{"formula": "Cu3 La2 O10 Sr2", "sg": "I4/mmm", "xc": "DFT (r2SCAN)", "magnetic moment [μB/formula unit]": 0.00}
{"formula": "Ti3CN2", "sg": "C2/m", "xc": "DFT (r2SCAN)", "magnetic moment [μB/formula unit]": 0.00}
{"formula": "Cs2 K2 O4 Rh1", "sg": "C2/m", "xc": "DFT (r2SCAN)", "magnetic moment [μB/formula unit]": 0.00}
{"formula": "Ir1 Li1 Mn1 O6", "sg": "P312", "xc": "vdW-DF2", "remark": "doubtful; another spin order may be lower", "magnetic moment [μB/formula unit]": 1.36}
{"formula": "Si1 Te1", "sg": "Cmc2₁", "xc": "vdW-DF-cx", "magnetic moment [μB/formula unit]": 0.00}
{"formula": "Al1 C2 Pb1 Ti4", "sg": "P6₃/mmc", "xc": "DFT (r2SCAN)", "magnetic moment [μB/formula unit]": 0.00}
{"formula": "Co1 Ni2 P1 Zr1", "sg": "I4/mmm", "xc": "r2SCAN+rVV10", "magnetic moment [μB/formula unit]": 0.00}
{"formula": "F6 Mn1 Sr1", "sg": "R3̄m", "xc": "DFT-PBEsol", "remark": "other calculations of this phase find no net moment", "magnetic moment [μB/formula unit]": 3.00}
{"formula": "As2 Pt1 Rb2", "sg": "Cmcm", "xc": "r2SCAN+rVV10", "magnetic moment [μB/formula unit]": 0.00}
{"formula": "MgCd2PuO6", "sg": "R3", "xc": "r2SCAN+U", "magnetic moment [μB/formula unit]": 2.0}
{"formula": "Co3Ge7", "sg": "Im-3m", "xc": "DFT (r2SCAN)", "magnetic moment [μB/formula unit]": 0.00}
{"formula": "Cs1 Pr1 Te2", "sg": "R3̄m", "xc": "DFT-PBE", "remark": "4f moments left out", "magnetic moment [μB/formula unit]": 0.00}
{"formula": "Al1 Cd7 P1 Te31 Zn24", "sg": "R3m", "xc": "HSEsol", "magnetic moment [μB/formula unit]": 0.00}
{"formula": "Al1 Be4 Na1 P4", "sg": "I4̄m2", "xc": "r2SCAN+rVV10", "magnetic moment [μB/formula unit]": 0.00}
{"formula": "TiMoF6", "sg": "P21/c", "xc": "DFT (r2SCAN)", "remark": "the magnetic order is undecided", "magnetic moment [μB/formula unit]": 0.00}
{"formula": "Cd2 I1 Sb1", "sg": "R3̄m", "xc": "r2SCAN+rVV10", "magnetic moment [μB/formula unit]": 0.00}
{"formula": "B2 Co1 Fe1", "sg": "Pmn2₁", "xc": "RPBE", "magnetic moment [μB/formula unit]": 1.13}
{"formula": "Co1 Hf2 Se6", "sg": "R3̄m", "xc": "r2SCAN+rVV10", "magnetic moment [μB/formula unit]": 0.00}
{"formula": "Cs1 K3 Se1", "sg": "P6₃/mmc", "xc": "DFT-PBE", "magnetic moment [μB/formula unit]": 0.00}
{"formula": "Bi2 Ge1 O5", "sg": "Cmc2₁", "xc": "DFT (r2SCAN)", "magnetic moment [μB/formula unit]": 0.00}
{"formula": "Ag1 As2 Cr1 K4", "sg": "Pmma", "xc": "r2SCAN+rVV10", "magnetic moment [μB/formula unit]": 0.00}
{"formula": "B2 MgAu", "sg": "Pm-3m", "xc": "DFT-PBE", "magnetic moment [μB/formula unit]": 0.00}
{"formula": "Ba2 F18 Ni7", "sg": "P1̄", "xc": "PBE+U", "magnetic moment [μB/formula unit]": 2.00}
{"formula": "chalcopyrite NaPN2", "sg": "I-42d", "xc": "DFT (r2SCAN)", "magnetic moment [μB/formula unit]": 0.00}